{"compound": "BaCaPt2O6", "space_group": "#38", "method": "DFT-r2SCAN", "hole effective mass (harmonic mean over directions) [m0]": 2.163, "highest Γ-point phonon frequency of the simulation cell [cm-1]": 672.7, "ΔH_mix relative to CaPtO3 (Cmcm) and BaPtO3 (Cmcm) [meV per atom]": 33.14}
{"compound": "Ag3Cu2NiBi2", "space_group": "#160", "method": "SevenNet-l3i5 (machine-learned potential)", "volume [A^3/atom]": 18.6}
{"compound": "Ir7In", "space_group": "#225", "method": "DFT-r2SCAN", "volume [A^3/atom]": 14.7}
{"compound": "Sc4C3", "space_group": "#220", "method": "DFT-r2SCAN", "rate of change of band-gap energy with temperature at 300 K [meV/K]": 0.04, "energy gap shift due to zero-point motion [meV]": -30, "total bandgap shift (zero-point + thermal) at 300 K [meV]": -19, "band gap shift ΔEg at 300 K relative to 0 K [meV]": 11, "mean ε∞": 16.20}
{"compound": "Cl_i at the Ge/Si(110) heterointerface", "system": "1.59×10¹⁴ atoms/cm²", "method": "DFT-HSE06", "remark": "another sort of site lies lower", "interface segregation energy E_seg with respect to bulk Si [eV]": -0.11, "interface segregation energy E_seg with respect to bulk Ge [eV]": -0.01, "impurity energy in bulk germanium relative to bulk silicon [eV]": -0.10}
{"compound": "UHBr6", "space_group": "P-1", "method": "r2SCAN+rVV10", "nearest-neighbour H–Br distance [Å]": 1.71, "nearest-neighbour U–Br distance [Å]": 2.63}
{"compound": "NiAs-type CoSb", "space_group": "P63/mmc", "method": "DFT-r2SCAN", "principal EFG component Vzz at the Co site [×10²¹ V/m²]": -1.17, "asymmetry parameter η of the Co EFG tensor": 0.07, "modulus of the cobalt nuclear quadrupole coupling e²Qq/h [MHz]": 11.8, "highest Co NQR frequency [MHz]": 2.54, "principal EFG component Vzz at the Sb site [×10²¹ V/m²]": 10.9, "asymmetry parameter η of the Sb EFG tensor": 0.01}
{"compound": "Pt5Cu3", "space_group": "#123", "method": "DFT-PBEsol", "density of states within about 0.2 eV of the Fermi energy [states/eV per atom]": 1.181, "Voigt–Reuss–Hill shear modulus [GPa]": 73.09, "isotropic Young's modulus in the Voigt–Reuss–Hill (VRH) scheme [GPa]": 199.2, "elastic tensor component C11 [GPa]": 386.9, "elastic tensor component C12 [GPa]": 157.9, "elastic tensor component C13 [GPa]": 207.4}
{"compound": "HgGa2Se2", "space_group": "#166", "system": "(0001) surface, terminated by a half layer of Hg over Se, from the bulk band edges", "method": "r2SCAN+rVV10", "surface ionization potential (IP) [eV]": 5.56}
{"compound": "AgSO4·H2O", "space_group": "#2", "method": "r2SCAN+rVV10", "magnetic moment per atom [μB/atom]": 0.00}
{"compound": "β-strontium hafnium sulfide", "system": "Hf_{i}", "method": "r2SCAN with HSE06 band edges", "remark": "further charges may be stable", "ZPL (h⁺ capture at q = +3) [eV]": 1.77, "lattice relaxation energy for hole capture by the +3 charge state [eV]": 0.51, "mean phonon energy ħω for hole capture at q = +3 [meV]": 29, "lower bound on the HR factor for hole capture at charge +3": 17.6, "classical barrier for nonradiative hole capture in charge state +3 [eV]": 0.77, "PL peak position for radiative hole capture by the +3 charge state [eV]": 1.26}
{"compound": "Ca2AgGa6Sn", "space_group": "#115", "system": "neutral Sn_{Ga} (site 3 of 4), vs. pure elements, 30 atoms/cell", "method": "DFT-PBEsol", "E_form [eV]": 0.67}
{"compound": "Pd7AsP2", "space_group": "#139", "method": "DFT-r2SCAN", "mean atoms-in-molecules (AIM) basin volume for Pd [Å3]": 15.8, "mean atoms-in-molecules (AIM) basin volume for As [Å3]": 16.5, "mean atoms-in-molecules (AIM) basin volume for P [Å3]": 12.7}
{"compound": "La3Pt2AgIn3", "space_group": "#189", "method": "DFT-r2SCAN", "imaginary part of the interband dielectric function at 0.5 eV": 33, "imaginary part of the interband dielectric function at 0.75 eV": 32, "imaginary part of the interband dielectric function at 1 eV": 29, "imaginary part of the interband dielectric function at 1.25 eV": 36, "imaginary part of the interband dielectric function at 1.5 eV": 35, "imaginary part of the interband dielectric function at 2 eV": 15}
{"compound": "Rb2U3HfO12", "space_group": "R-3m", "method": "r2SCAN shifted to the HSE06 gap + spin-orbit coupling", "direct absorption edge (α = 1 μm⁻¹) [eV]": 3.55, "calculated offset of the absorption onset above the band gap [eV]": 0.27, "direct absorption edge (α = 10 μm⁻¹) [eV]": 4.33, "direct absorption coefficient at 589 nm [per μm]": 0.00, "ideal solar cell efficiency for a 0.5 μm thick absorber with direct absorption only [%]": 1.1}
{"compound": "KScPuBr6", "space_group": "P-31c", "method": "r2SCAN+rVV10 shifted to the HSE06 gap", "calculated offset of the absorption onset above the band gap [eV]": 0.02, "direct absorption edge (α = 10 μm⁻¹) [eV]": 1.04, "direct absorption coefficient at 589 nm [per μm]": 0.00, "ideal solar cell efficiency for a 0.5 μm thick absorber with direct absorption only [%]": 22.7}